Computed values

- monoclinic Mn2SnO6 (C2/m): r2SCAN+U volume of the unit cell (Z = 2) 195.8 Å³, volume per atom 10.88 Å³
- ScGaN2 (P3m1): PBEsol volume of the unit cell 123.7 Å³, number of atoms in the cell 12